Within r2SCAN meta-GGA, monoclinic LiOH·H₂O in C2/m is found to have a total magnetic moment of 0.00 μB/formula unit. Within r2SCAN+rVV10+SOC, trigonal VWSe₂Te₂ in P3m1 (remark: another spin order may be lower) is found to have a total magnetic moment of 1.00 μB/formula unit. Within r2SCAN meta-GGA, tetragonal tantalum molybdenum carbide TaMo₄C in P4/mmm is found to have a total magnetic moment of 0.00 μB/formula unit. Within GAM, monoclinic Fe-Co-Pt compound Fe₃Co₂Pt₄ in C2/m is found to have a total magnetic moment of 14.62 μB/formula unit. beta-BeO was studied in r2SCAN0, where its total magnetic moment equals 0.00 μB/formula unit. Fr2InAmI6 in Fm-3m was studied in r2SCAN+rVV10, where its total magnetic moment equals 0.00 μB/formula unit. Within r2SCAN+rVV10, orthorhombic strontium calcium germanide SrCaGe in Pnma is found to have a total magnetic moment of 0.00 μB/formula unit. Within DFT-LDA, cubic magnesium palladium arsenide MgPdAs in F4̄3m is found to have a total magnetic moment of 0.00 μB/formula unit. Within DFT (PBEsol), tetragonal Zr-Fe-Pd compound ZrFe₂Pd₉ in P4/mmm (remark: another spin order may be lower) is found to have a total magnetic moment of 8.57 μB/formula unit. Within r2SCAN meta-GGA, trigonal niobium nitride Nb₂N in P3̄m1 is found to have a total magnetic moment of 0.00 μB/formula unit. rhombohedral strontium iridium chromium oxide Sr₃IrCrO₆ in R3̄c was studied in r2SCAN meta-GGA, where its total magnetic moment equals 0.00 μB/formula unit. Within r2SCAN meta-GGA, hexagonal yttrium silicide YSi₂ in P6/mmm is found to have a total magnetic moment of 0.00 μB/formula unit. Within r2SCAN+U, CaFeZrNbO7 in Cc is found to have a total magnetic moment of 0.00 μB/formula unit. Within DFT (PBEsol), LiPd7As2 in I4/mmm is found to have a total magnetic moment of 0.00 μB/formula unit. Na2C2 in Immm was studied in r2SCAN meta-GGA, where its total magnetic moment equals 0.00 μB/formula unit. rhombohedral potassium zinc fluoride K₆ZnF₁₂ in R3̄ was studied in r2SCAN meta-GGA, where its total magnetic moment equals 4.00 μB/formula unit.